Computed values

At the r2SCAN+rVV10 with HSE06 band edges level, a TmIn₃(110) (Pm-3m)/Gd₂O₃(110) (Ia-3) Schottky contact (remark: this method failed a lab check: a barrier's change between two metals on one substrate; 4f levels left out) shows an n-SBH of 0.92 eV and a p-SBH of 4.47 eV.
According to r2SCAN with HSE06 band edges, Ta₂C deposited on Ge(110) (remark: this method failed its lab check) has an n-SBH of 0.29 eV and a p-SBH of 0.37 eV.
According to r2SCAN with HSE06 band edges, TiN deposited on CdZnTe₂(001) (remark: this method failed a lab check: a barrier's change between two contacts on one III–V crystal; this method failed a lab check: a barrier's change between two nitrides or other such compounds on Si or Ge) has an n-SBH of 0.58 eV and a p-SBH of 0.89 eV.
At the r2SCAN+rVV10 with HSE06 band edges level, an YGa₂(10-11) (P6/mmm)/SnO₂(100) (P4₂/mnm) Schottky contact (remark: this method failed a lab check: a barrier's change between two metals on one substrate) shows an n-SBH of -0.50 eV and a p-SBH of 3.35 eV.
At the r2SCAN with HSE06 band edges level, Pd₅In₃ deposited on InGaAs₂(001) (remark: this method failed its lab check) shows an n-SBH of 0.04 eV and a p-SBH of 0.48 eV.
According to r2SCAN with HSE06 band edges, Ti₃Ir deposited on CdSe(10-10) (remark: this method failed its lab check) has an n-SBH of -0.21 eV and a p-SBH of 1.62 eV.
According to r2SCAN+rVV10 with HSE06 band edges, Pd(111) on Sr-ended SrHfO3(010) (orthorhombic perovskite structure) has an n-SBH of 3.14 eV.
At the r2SCAN+rVV10 with HSE06 band edges level, P63/mmc Ti2InN(0001) on P-62m SrP(10-10) (remark: this method failed a lab check: a barrier's change between two metals on one substrate) shows an n-SBH of 0.240 eV and a p-SBH of 0.896 eV.
At the r2SCAN with HSE06 band edges level, NiSi₂ deposited on Si(001), with segregated Sr (remark: this method failed its lab check) shows an n-SBH of -0.05 eV and a p-SBH of 1.17 eV.
At the r2SCAN with HSE06 band edges level, CrSi deposited on Si(111), with segregated Ag (remark: this method failed its lab check) shows an n-SBH of 0.56 eV and a p-SBH of 0.56 eV.
At the r2SCAN+rVV10 with HSE06 band edges level, a Co₂FeSi(111) (Fm-3m)/MgBr₂(0001) (P-3m1) Schottky contact (remark: this method failed a lab check: a barrier's change between two metals on one substrate) shows an n-SBH of 0.212 eV and a p-SBH of 5.25 eV.
At the r2SCAN+rVV10 with HSE06 band edges level, an Au(100) (Fm-3m)/NaN₃(01-12) (R-3m) Schottky contact (remark: this method failed a lab check: a barrier's change between two metals on one substrate) shows an n-SBH of 3.49 eV and a p-SBH of 1.74 eV.
According to r2SCAN with HSE06 band edges, AuCu₃ deposited on Si(110) (remark: this method failed its lab check) has an n-SBH of 0.58 eV and a p-SBH of 0.54 eV.
At the r2SCAN+rVV10 with HSE06 band edges level, the 1L SnS₂/Hf(10-10) interface (remark: the sheet didn't stay whole; this method failed a lab check: a barrier's change between two contacts, against spectra) shows an n-SBH of 0.982 eV and a p-SBH of 1.482 eV.
At the r2SCAN with HSE06 band edges level, ZrSi₂ deposited on Ge(110) shows an n-SBH of 0.54 eV and a p-SBH of 0.12 eV.
At the r2SCAN with HSE06 band edges level, Rh2Si on ZnSe(001) (remark: this method failed a lab check: a barrier's change between two contacts on one III–V crystal; this method failed a lab check: a barrier's change between two nitrides or other such compounds on Si or Ge) shows an n-SBH of 1.00 eV and a p-SBH of 1.29 eV.
At the r2SCAN+rVV10 with HSE06 band edges level, a WN(10-12) (P-6m2)/Ge(100) (Fd-3m) Schottky contact (remark: this method failed a lab check: a barrier's change between two metals on one substrate) shows an n-SBH of 0.511 eV and a p-SBH of 0.160 eV.
According to r2SCAN with HSE06 band edges, Y₅Si₃ deposited on Ge(111) has an n-SBH of 0.37 eV and a p-SBH of 0.28 eV.
According to r2SCAN+rVV10 with HSE06 band edges, the 1L α-In₂Se₃ (tetrahedral In down)/Ti(10-11) interface (remark: the sheet didn't stay whole; this method failed a lab check: a barrier's change between two contacts, against spectra) has an n-SBH of 0.481 eV and a p-SBH of 1.06 eV.
At the r2SCAN+rVV10 with HSE06 band edges level, Sn(100) bonded to ZnF₂(110) (rutile type) shows an n-SBH of 0.983 eV.
According to r2SCAN+rVV10 with HSE06 band edges, Cmcm LaRh(010) on P63/mmc BN(0001) (remark: this method failed a lab check: a barrier's change between two metals on one substrate) has an n-SBH of 0.84 eV and a p-SBH of 4.67 eV.
At the r2SCAN+rVV10 with HSE06 band edges level, I4/mmm MoSi2(101) on R-3m CaCN2(01-12) (remark: this method failed a lab check: a barrier's change between two metals on one substrate) shows an n-SBH of 2.13 eV and a p-SBH of 2.73 eV.
At the r2SCAN with hybrid band edges level, the interface between a-B₀.₆Ta₀.₄O₁.₉ and GaN (remark: a learned potential made the glass; this method failed a lab check: barrier for electrons) shows a conduction-edge offset (insulator relative to the semiconductor) of 1.867 eV.
At the r2SCAN with HSE06 band edges level, LaIr2 on Ge(110) (remark: this method failed its lab check) shows an n-SBH of 0.39 eV and a p-SBH of 0.26 eV.